Calculated properties

According to r2SCAN, chalcopyrite zinc silicon nitride (temperature: 300) has a lattice contribution to the thermal conductivity at 300 K, maximized over direction (Boltzmann equation, r2SCAN functional) of 57.72 W m⁻¹ K⁻¹, an average LTC at 300 K excluding isotope scattering, from r2SCAN Boltzmann transport calculations of 56.67 W m⁻¹ K⁻¹, a fractional four-phonon contribution to the inverse lifetime of heat-carrying phonons at 300 K from Boltzmann transport theory at the r2SCAN level of 3.7 %, a phonon MFP at 50% of cumulative κL at 300 K from the Boltzmann transport equation with r2SCAN of 632.8 nm, a lattice contribution to the thermal conductivity along a at 300 K (Boltzmann transport, r2SCAN functional) of 52.35 W m⁻¹ K⁻¹ and a BTE-calculated b-direction phonon thermal conductivity κph at 300 K in r2SCAN of 52.35 W m⁻¹ K⁻¹.
According to r2SCAN, Cs4NbInP4 (I222) (temperature: 300) has a lattice contribution to the thermal conductivity at 300 K, maximized over direction (Boltzmann equation, r2SCAN functional) of 0.95 W m⁻¹ K⁻¹, an average LTC at 300 K excluding isotope scattering, from r2SCAN Boltzmann transport calculations of 0.53 W m⁻¹ K⁻¹, a fractional four-phonon contribution to the inverse lifetime of heat-carrying phonons at 300 K from Boltzmann transport theory at the r2SCAN level of 12.1 %, a phonon MFP at 50% of cumulative κL at 300 K from the Boltzmann transport equation with r2SCAN of 4.1 nm, a lattice contribution to the thermal conductivity along a at 300 K (Boltzmann transport, r2SCAN functional) of 0.34 W m⁻¹ K⁻¹ and a BTE-calculated b-direction phonon thermal conductivity κph at 300 K in r2SCAN of 0.28 W m⁻¹ K⁻¹.
At the r²SCAN+rVV10 level, chalcopyrite ZnSiSb2 (temperature: 300) shows a lattice contribution to the thermal conductivity at 300 K, maximized over direction (Boltzmann equation, r2SCAN functional) of 21.87 W m⁻¹ K⁻¹, an average LTC at 300 K excluding isotope scattering, from r2SCAN Boltzmann transport calculations of 22.00 W m⁻¹ K⁻¹, a fractional four-phonon contribution to the inverse lifetime of heat-carrying phonons at 300 K from Boltzmann transport theory at the r2SCAN level of 14.7 %, a phonon MFP at 50% of cumulative κL at 300 K from the Boltzmann transport equation with r2SCAN of 444.4 nm, a lattice contribution to the thermal conductivity along a at 300 K (Boltzmann transport, r2SCAN functional) of 21.87 W m⁻¹ K⁻¹ and a BTE-calculated b-direction phonon thermal conductivity κph at 300 K in r2SCAN of 21.87 W m⁻¹ K⁻¹.
At the r²SCAN+rVV10 level, imiterite (Ag2HgS2) (P21/c) shows a lattice contribution to the thermal conductivity at 300 K, maximized over direction (Boltzmann equation, r2SCAN functional) of 0.55 W m⁻¹ K⁻¹.
At the r2SCAN level, FeAs4 (C2221) shows a lattice contribution to the thermal conductivity at 300 K, maximized over direction (Boltzmann equation, r2SCAN functional) of 12.85 W m⁻¹ K⁻¹.
At the r²SCAN+rVV10 level, Ba2CeThAs4 (Imma) (temperature: 300) shows a lattice contribution to the thermal conductivity at 300 K, maximized over direction (Boltzmann equation, r2SCAN functional) of 6.16 W m⁻¹ K⁻¹, an average LTC at 300 K excluding isotope scattering, from r2SCAN Boltzmann transport calculations of 5.64 W m⁻¹ K⁻¹, a fractional four-phonon contribution to the inverse lifetime of heat-carrying phonons at 300 K from Boltzmann transport theory at the r2SCAN level of 6.8 %, a phonon MFP at 50% of cumulative κL at 300 K from the Boltzmann transport equation with r2SCAN of 39.8 nm, a lattice contribution to the thermal conductivity along a at 300 K (Boltzmann transport, r2SCAN functional) of 6.16 W m⁻¹ K⁻¹ and a BTE-calculated b-direction phonon thermal conductivity κph at 300 K in r2SCAN of 5.42 W m⁻¹ K⁻¹.
According to r2SCAN, ZnBe31O32 (P-4m2) has a lattice contribution to the thermal conductivity at 300 K, maximized over direction (Boltzmann equation, r2SCAN functional) of 161.49 W m⁻¹ K⁻¹.
At the r2SCAN level, wurtzite AlN (P63mc) shows a lattice contribution to the thermal conductivity at 300 K, maximized over direction (Boltzmann equation, r2SCAN functional) of 349.62 W m⁻¹ K⁻¹ and a r2SCAN isotope effect P = (κ_pure − κ_nat)/κ_nat on the lattice thermal conductivity at 300 K of 0.1 %.
At the r2SCAN level, Ag2BeSiTe4 (I-4) shows a lattice contribution to the thermal conductivity at 300 K, maximized over direction (Boltzmann equation, r2SCAN functional) of 1.66 W m⁻¹ K⁻¹.
At the r2SCAN level, LiRhS2 (P-3m1) shows a lattice contribution to the thermal conductivity at 300 K, maximized over direction (Boltzmann equation, r2SCAN functional) of 14.57 W m⁻¹ K⁻¹.